Simulation summary

Formula & Symmetry & System & Functional & Remark & Result \\
\hline
alpha-Al2O3 & R-3c & Cl on O's site next to Y on Al's site & PBE0 & the host may rearrange around Cl_O–Y_Al(-1); the host may rearrange around Cl_O(-1) & Eb (Cl_O⁻ + Y_Al⁰ -> (Cl_O–Y_Al)⁻, > 0 is attractive) 0.24 eV \\
CuAlSnSe4 & #82 & - & r²SCAN+rVV10 & - & K/G 1.78; vl 3.83 km/s; transverse elastic wave velocity vt 2.17 km/s; average acoustic velocity 2.41 km/s; θD 247 K; minimum lattice thermal conductivity κ_min 0.54 W/mK \\
CaNbO2N & #26 & - & r2SCAN meta-GGA & - & Raman shift of the strongest line 262 cm-1; percentage share of the strongest Raman line in the spectrum's area 14; scattering efficiency of the strongest Raman-active phonon 2200 ×10⁻⁹ per cm per sr; Raman scattering efficiency dS/dΩ summed over all modes 16000 ×10⁻⁹ per cm per sr; average high-frequency dielectric constant ε∞ 6.21 \\
MnNi3Al4 & R-3m & (0001) surface & r2SCAN meta-GGA & - & E_surf 1.75 J/m² \\